Computed values

## Ba2AcNbO6 (R-3, no. 148)
DFT-HSE06 results
calculated least direct gap: 4.84 eV